{"compound": "Bi2Se4Sr", "space_group": "Cmcm", "method": "r2SCAN+rVV10", "hole mass (along c) [m_e]": 0.29, "hole mass (along a) [m_e]": 1.4, "hole mass (along b) [m_e]": 1.4}
{"compound": "nickel arsenic sulfide", "space_group": "Pmn2_1", "method": "PBEsol", "bulk modulus [GPa]": 130}
{"compound": "mariinskite (beryllium chromite)", "system": "T/K = 300", "method": "r2SCAN+U", "lattice thermal conductivity within one 100 nm grain (a) [W/(m K)]": 16, "lattice thermal conductivity within one 100 nm grain (b) [W/(m K)]": 23, "lattice thermal conductivity within one 100 nm grain (c) [W/(m K)]": 21}
{"compound": "AuCuS3Se", "space_group": "P2_1/m", "method": "r2SCAN", "nearest neighbours (S–S) [Å]": 2.10, "nearest neighbours (Cu–S) [Å]": 2.28, "nearest neighbours (Au–S) [Å]": 2.39, "nearest neighbours (Cu–Se) [Å]": 2.44}
{"compound": "Eu2In", "space_group": "Pnma", "method": "r2SCAN", "remark": "metallic, and in good metals electrons carry most of the heat", "bulk over shear modulus": 1.91, "longitudinal sound speed [km/s]": 2.52, "transverse sound speed [km/s]": 1.40, "mean sound speed [km/s]": 1.56, "Debye temperature [K]": 144, "minimum lattice thermal conductivity [W/(m K)]": 0.28}
{"compound": "Br8CdK3Na3", "space_group": "R-3m", "method": "r2SCAN+rVV10", "electron density of states mass [m_e]": 0.47, "effective density of conduction states at 300 K [per cm³]": 8e+18, "distance to the next conduction band [eV]": 1.69, "hole mass [m_e]": 4.1, "hole density of states mass [m_e]": 9.4, "effective density of valence states at 300 K [per cm³]": 7.2e+20}
{"compound": "Sn2H2Cl4", "space_group": "P21/c", "system": "at 2 GPa", "method": "LDA", "volume [Å³ per atom]": 20.0}
{"compound": "Sn2BO3Br", "space_group": "P321", "method": "PBEsol", "remark": "doubtful", "electron effective mass [electron masses]": 0.89}
{"compound": "BaGe4O9", "space_group": "P321", "system": "-1.6% biaxial strain in the (11-20) plane", "method": "r2SCAN", "static dielectric constant": 10.7}
{"compound": "CdI2-type cobalt bromide", "system": "two-dimensional (2D) nanosheet, layer count 4", "method": "LDA+U", "magnetic moment [μB per atom]": 1.00}
{"compound": "manganese metavanadate", "space_group": "P4_2/mnm", "method": "r2SCAN+U", "remark": "without LO-TO splitting", "highest zone-center phonon [cm⁻¹]": 774}
{"compound": "cesium antimonide", "space_group": "P6_3/mmc", "method": "r2SCAN+rVV10", "formation energy [eV per atom]": -0.55}
{"compound": "nickel metavanadate", "space_group": "P-1", "system": "neutral missing vanadium atom (Va_V), 2i, frac. coords. 0.45 0.71 0.47, μ_V at the V-rich limit", "method": "r2SCAN+U", "formation energy [eV]": 10.16}
{"compound": "CaRu2Si2", "space_group": "Fddd", "method": "r2SCAN", "field gradient Vzz (Ca) [×10²¹ V/m²]": 2.79, "field gradient's asymmetry (Ca)": 0.68, "quadrupole coupling size (Ca) [MHz]": 2.75, "highest NQR line (Ca) [MHz]": 0.561, "field gradient Vzz (Ru) [×10²¹ V/m²]": 11.1, "field gradient's asymmetry (Ru)": 0.06}
{"compound": "FeNi2Te4", "space_group": "C2/m", "system": "+2% biaxial strain in the (001) plane", "method": "r2SCAN", "density of states within about 0.2 eV of the Fermi level [states/eV per atom]": 0.708, "energy relative to the unstrained cell [meV/atom]": 7.693, "mean in-plane stress, positive in tension [GPa]": 2.980}
{"compound": "O4SbY", "space_group": "P2_1/c", "method": "r2SCAN", "formation energy [eV per atom]": -2.63}